Simulation summary

[PBEsol] O4TiV (space group Cmmm): cell volume V (12 atoms) = 120.5 Å³
[PBE] C3Hf2Pb3Sn2 (space group R3m): cell volume V (hexagonal axes, 30 atoms) = 669.1 Å³